In8Mg3 [C2/m, monoclinic] was studied in r²SCAN, where its energy above the convex hull equals 25 meV/atom, its energy of cohesion equals 2.28 eV atom⁻¹, its total DOS at the Fermi energy equals 0.38 per eV per atom, its bare electronic specific heat coefficient γ equals 10.0 mJ/(mol K²) and its density ρ equals 6.17 g/cm^3. Ag6P5Sr2 [I4/mmm, tetragonal] was studied in r²SCAN, where its energy above the convex hull equals 81 meV/atom, its energy of cohesion equals 3.29 eV atom⁻¹, its total DOS at the Fermi energy equals 0.19 per eV per atom, its bare electronic specific heat coefficient γ equals 5.7 mJ/(mol K²) and its density ρ equals 6.32 g/cm^3. Within PBEsol+DMFT, NiIrCu12 [P-1] is found to have a coefficient of the T-linear term in the electronic heat capacity of 20.02 mJ/(mol K²). GaIn3O6 [R-3, rhombohedral] was studied in r²SCAN, harmonic, where its upper-to-lower edge frequency ratio of the lowest phonon band gap (r2SCAN, 1 if no gap) equals 1.01, its ZPVE (r²SCAN) equals 63.1 meV/atom and its S_vib(298 K, r2SCAN) equals 196 J/(mol K). Within r²SCAN+rVV10, AcIZn [P-3m1, trigonal] is found to have an energy above the convex hull of 2 meV/atom, an energy of cohesion of 3.34 eV atom⁻¹, a total DOS at the Fermi energy of 0.12 per eV per atom, a bare electronic specific heat coefficient γ of 0.81 mJ/(mol K²), a density ρ of 6.63 g/cm^3 and a DFT+SOC formation energy of -1.011 eV atom⁻¹. Cu3Ir2Mo3 [R32, rhombohedral] was studied in PBEsol+DMFT, where its coefficient of the T-linear term in the electronic heat capacity equals 20.384 mJ/(mol K²). KO8Os2 [P-1, triclinic] was studied in r²SCAN+rVV10, where its energy above the convex hull equals 13 meV/atom, its energy of cohesion equals 4.94 eV atom⁻¹, its total DOS at the Fermi energy equals 0.35 per eV per atom, its bare electronic specific heat coefficient γ equals 8.9 mJ/(mol K²), its density ρ equals 5.31 g/cm^3 and its DFT+SOC formation energy equals -1.219 eV atom⁻¹. Within r²SCAN+rVV10, harmonic, at constant volume, CdAs2 [I4122] is found to have a C_V(298 K) from r2SCAN harmonic phonons of 71.1 J/(mol K). AuGaSe2 [P42/m] was studied in r²SCAN+rVV10, where its molar heat capacity at constant volume at 50 K equals 42.8 J/(mol K), its molar heat capacity at constant volume at 100 K equals 69.6 J/(mol K), its molar heat capacity at constant volume at 200 K equals 89.6 J/(mol K), its molar heat capacity at constant volume at 298 K equals 94.8 J/(mol K), its molar heat capacity at constant volume at 600 K equals 98.4 J/(mol K) and its molar heat capacity at constant volume at 1000 K equals 99.2 J/(mol K). Within r²SCAN+U, LiMnBO3 [P-6] is found to have a S_vib(50 K) of 4.8 J/(mol K), a S_vib(100 K) of 19.8 J/(mol K), a S_vib(200 K) of 58.2 J/(mol K), a S_vib(298 K) of 92.4 J/(mol K), a S_vib(600 K) of 173.4 J/(mol K) and a S_vib(1000 K) of 242.4 J/(mol K). Within r²SCAN, Ba2Ga3Pd5 [Ibam, orthorhombic] is found to have an energy above the convex hull of 79 meV/atom, an energy of cohesion of 3.99 eV atom⁻¹, a total DOS at the Fermi energy of 0.38 per eV per atom, a bare electronic specific heat coefficient γ of 9.0 mJ/(mol K²) and a density ρ of 7.96 g/cm^3. Within r²SCAN, AuS2TeY4 [P2/m, monoclinic] is found to have an energy above the convex hull of 69 meV/atom, an energy of cohesion of 5.22 eV atom⁻¹, a total DOS at the Fermi energy of 0.48 per eV per atom, a bare electronic specific heat coefficient γ of 9.04 mJ/(mol K²), a density ρ of 6.36 g/cm^3 and a DFT+SOC formation energy of -1.720 eV atom⁻¹. La6Zn5Sb [Cmmm] was studied in r²SCAN, where its energy above the convex hull equals 53 meV/atom, its energy of cohesion equals 3.27 eV atom⁻¹, its total DOS at the Fermi energy equals 0.84 per eV per atom, its bare electronic specific heat coefficient γ equals 23.8 mJ/(mol K²), its density ρ equals 6.48 g/cm^3 and its DFT+SOC formation energy equals -0.483 eV atom⁻¹. Within r²SCAN, Al9Rh8Ti13 [R3m, rhombohedral] is found to have an energy above the convex hull of 0.0 meV/atom, an energy of cohesion of 5.36 eV atom⁻¹, a total DOS at the Fermi energy of 0.21 per eV per atom, a bare electronic specific heat coefficient γ of 15.0 mJ/(mol K²) and a density ρ of 6.07 g/cm^3. A (110)-oriented slab of CoCuNiTi (around 8 Å in thickness) was studied in PBEsol+DMFT, where its coefficient of the T-linear term in the electronic heat capacity equals 14.856 mJ/(mol K²). S2SeSr6Te3 [C2/m, monoclinic] was studied in r²SCAN+rVV10, where its molar heat capacity at constant volume at 50 K equals 131 J/(mol K), its molar heat capacity at constant volume at 100 K equals 232 J/(mol K), its molar heat capacity at constant volume at 200 K equals 280 J/(mol K), its molar heat capacity at constant volume at 298 K equals 290 J/(mol K), its molar heat capacity at constant volume at 600 K equals 296 J/(mol K) and its molar heat capacity at constant volume at 1000 K equals 299 J/(mol K).